ordered Sc$_{0.25}$In$_{0.5}$Ga$_{0.25}$N (Cmmm), +2.25% uniaxial strain along [001] by PBE → longest center-to-vertex distance in the N coordination polyhedron 2.378 Å, average transverse strain -0.664 %